Within HSE, LaScO3 [P63/mmc] is found to have a total magnetic moment of 0.00 μB/formula unit. rhombohedral Ba3MnO4 [R-3c] was studied in GGA-PBEsol (remark: other calculations of this phase find no net moment), where its total spin moment equals 3.00 μB per formula unit. Within r²SCAN, tetragonal KCuZnS2 [I-4m2] is found to have a magnetic moment of 0.00 μB per formula unit. monoclinic Zr6BeAl3C8 [Pm] was studied in r²SCAN+rVV10, where its magnetic moment per formula unit equals 0.00 μB.